First-principles data

When rhombohedral CaCd₂Zn₂S₅ (R3m) is calculated with DFT-r2SCAN, the unit cell volume (hexagonal axes) is 718.1 Å³ and the number of atoms in the cell is 30.

When orthorhombic HgSi₂O₅ (Cmm2) is calculated with r2SCANh, the cell volume (Z = 2) is 239.4 Å³ and the volume per atom is 14.96 Å³.

We ran MACE-MPA-0 (machine-learned potential) on tetragonal SiGe₃O₈ (P4̄m2) and found that its unit cell volume is 242.8 Å³ and its number of atoms in the cell is 12.

We ran DFT-r2SCAN on triclinic PbThMo₁₀Re₂Se₄S₁₂ (P1̄) and found that its volume of the unit cell (Z = 1) is 576.9 Å³ and its volume per atom is 19.23 Å³.

When monoclinic Ca₆Pd₂N (P2₁/c) is calculated with DFT-r2SCAN, the volume of the unit cell (Z = 2) is 476.1 Å³.

We ran DFT-r2SCAN on bilayer iridate Sr₃Ir₂O₇ (I4/mmm) and found that its volume of the unit cell (Z = 2) is 317.8 Å³ and its volume per atom is 13.24 Å³.

When tetragonal CsKCuBrCl₆ (I4̄m2) is calculated with TM, the unit cell volume (20 atoms) is 567.5 Å³.

We ran PET-OMAD-S (machine-learned potential) on hexagonal InGaS₃ (P6₁) and found that its unit cell volume is 699.7 Å³ and its number of atoms in the cell is 30.

When PdAl2 (Fm-3m) is calculated with DFT (LDA), the unit cell volume (12 atoms) is 199.1 Å³.

We ran DFT-PBEsol on hexagonal LiY₂C₃O₉F (P6̄m2) and found that its unit cell volume (16 atoms) is 164.7 Å³ and its volume per atom is 10.30 Å³.

We ran DFT-HSE06 on rhombohedral CsZn₂(BO₃)Cl₂ (R32) and found that its conventional cell volume (hexagonal axes, Z = 3) is 631.0 Å³ and its volume per atom is 23.37 Å³.

When tetragonal lithium thiogallate (I4̄2d) is calculated with PET-MAD-S 1.6+D3(BJ) (machine-learned potential), the unit cell volume (Z = 4) is 313.4 Å³.

We ran r2SCAN+rVV10 on LuAlO3 (Pnma) and found that its unit cell volume is 197.0 Å³ and its number of atoms in the cell is 20.

We ran r2SCAN+D3(BJ) on Mg5CdZn4Sn2 (I4/mmm) and found that its conventional cell volume is 457.2 Å³, its number of formula units Z is 2 and its volume per atom is 19.05 Å³.

When tetragonal HfScAg₈ (P4/m) is calculated with optB88-vdW, the unit cell volume is 179.4 Å³ and the number of atoms in the cell is 10.

We ran PET-MAD-S 1.6 (machine-learned potential) on trigonal In₃Al₃As₂Sb₄ (P3m1) and found that its unit-cell volume is 359.4 Å³ and its number of formula units Z is 1.

When orthorhombic Hg₂CdS₂Br₂ (I2₁2₁2₁) is calculated with r2SCAN+rVV10, the unit cell volume (Z = 4) is 779.8 Å³ and the volume per atom is 27.85 Å³.

When Mg5Cd2O7 (I4/mmm) is calculated with DFT-PBE, the unit cell volume is 309.4 Å³ and the number of atoms in the cell is 28.

We ran rev-vdW-DF2 on W3S2Te4 (P3m1) and found that its unit cell volume is 210.4 Å³, its number of formula units Z is 1 and its volume per atom is 23.38 Å³.

When SrMn3O4 (Cmmm) is calculated with DFT-r2SCAN, the conventional cell volume (Z = 2) is 218.2 Å³.

When orthorhombic Ag₃NbSe₂Te₂ (Fmm2) is calculated with DFT-PBEsol, the unit cell volume is 793.2 Å³ and the number of atoms in the cell is 32.

When CaB3O3(OH)5·4H2O (P21/c) is calculated with DFT-r2SCAN, the unit cell volume is 957.0 Å³ and the number of formula units Z is 4.

When HgOs2F11 (C2/m) is calculated with DFT-r2SCAN, the volume of the conventional unit cell is 922.9 Å³ and the number of atoms in the cell is 56.

We ran DFT-r2SCAN on tetragonal Ca₄ZnO₅ (I4) and found that its cell volume (Z = 2) is 260.0 Å³.